First-principles data

Crystal  Space group  Method  Result
Ba6Ga7O16  I-43d  r2SCAN  unit cell volume (116 atoms) 2216 Å³; volume per atom 19.10 Å³
InAlGaP3  Cm  PET-MAD-S 1.6 (machine-learned potential)  unit cell volume 530.3 Å³; number of atoms in the cell 24
MgCd2SeTe2  Cm  PET-MAD-S 1.6 (machine-learned potential)  unit cell volume 388.3 Å³; number of atoms in the cell 12; volume per atom 32.36 Å³
LuCuSb2  P4/nmm  r2SCAN  unit cell volume (Z = 2) 175.9 Å³
IrGe4  P3121  r2SCAN  unit cell volume (Z = 3) 262.6 Å³
cubic caesium lead chloride  -  PBEsol  unit cell volume (Z = 1) 177.0 Å³
CsKGe2F6  Pm  SevenNet-l3i5+D3(BJ) (machine-learned potential)  unit cell volume 206.5 Å³; number of formula units Z 1
zinc-blende MgSe  F-43m  r2SCAN+D3(BJ)  unit cell volume 206.9 Å³; number of atoms in the cell 8
Zn4Ga7Al  Amm2  PET-OMat-S (machine-learned potential)  unit cell volume 453.7 Å³; number of atoms in the cell 24
BaTiWO6  P312  CHGNet 0.3.0+D3(BJ) (machine-learned potential)  unit cell volume (Z = 1) 135.3 Å³
La4Au3Cu  Pmm2  PET-OMat-S (machine-learned potential)  unit cell volume 218.6 Å³; number of formula units Z 1
Mg3Al  P63/mmc  r2SCAN  unit cell volume 163.8 Å³; number of atoms in the cell 8
Y3Au2Ga  P4/mmm  rMS-RPBEl  unit cell volume (Z = 1) 139.2 Å³; volume per atom 23.21 Å³
SmLaSb2Te2  P4mm  PBEsol  unit cell volume 175.2 Å³; number of atoms in the cell 6
yttrium oxide carbodiimide  P-3m1  rev-vdW-DF2  unit cell volume 97.16 Å³; number of atoms in the cell 7
TaGaCo2  I4/mmm  MACE-MPA-0 (machine-learned potential)  unit cell volume 104.0 Å³; number of atoms in the cell 8